First-principles data

Crystal  Symmetry  Theory  Density of states within about 0.2 eV of the Fermi energy [states/eV per atom]  Spin polarization P close to the Fermi level [%]  Largest atomic spin magnetic moment [Bohr magnetons]
CoCu4Al2  R-3m  HSEsol  0.240  -6.03  1.718